Computed values

- RuIrO5 (ruthenium iridium oxide) (C2221, No. 20): r²SCAN+U+rVV10 unit cell volume (28 atoms) 293.7 Å³, volume per atom 10.49 Å³
- Sr2HfNbO6 (strontium hafnium niobium oxide) (P4/mmm, No. 123): MACE-MPA-0 (machine-learned potential) unit cell volume (10 atoms) 139.3 Å³, volume per atom 13.93 Å³
- KLaWH9 (potassium lanthanum tungsten hydride) (P-6m2, No. 187): r2SCAN unit cell volume (Z = 1) 141.8 Å³
- AuInO2 (P63/mmc): r2SCAN unit cell volume (8 atoms) 118.0 Å³
- VRuAs (vanadium ruthenium arsenide) (P-62m, No. 189): r2SCAN unit cell volume (9 atoms) 131.6 Å³
- potassium metasilicate (P21/c, No. 14): revTPSS unit cell volume 1238 Å³, number of atoms in the cell 72, volume per atom 17.20 Å³
- Pt3NiSiGe3 (Pm): PET-OMat-S (machine-learned potential) unit cell volume (Z = 1) 125.8 Å³
- KBiO2 (potassium bismuth oxide) (C2/c, No. 15): r2SCAN unit cell volume (Z = 4) 305.9 Å³, volume per atom 19.12 Å³
- ZrHf4S6Se4 (P3m1, No. 156): rVV10 unit cell volume 359.7 Å³, number of formula units Z 1
- HfMgSi2O7 (C2, No. 5): PBEsol unit cell volume (22 atoms) 251.8 Å³
- Cd4SSe2Te (Pm): PET-MAD-S 1.6 (machine-learned potential) unit cell volume 235.3 Å³, number of formula units Z 1
- Ta6SeS (Pm-3, No. 200): PBEsol unit cell volume 131.6 Å³, number of formula units Z 1
- Ag2LaO4 (silver lanthanum oxide) (I41/a, No. 88): PBE unit cell volume 396.2 Å³, number of atoms in the cell 28, volume per atom 14.15 Å³
- intermetallic Pt2Sn (Pnma, No. 62): r2SCAN unit cell volume (12 atoms) 209.4 Å³
- Lu2Sc5Cr3N10 (lutetium scandium chromium nitride) (C2, No. 5): HSE06+D3 unit cell volume 851.2 Å³, number of atoms in the cell 80
- V3Re2Os2Al (I4/mmm): r2SCAN unit cell volume 437.8 Å³, number of atoms in the cell 32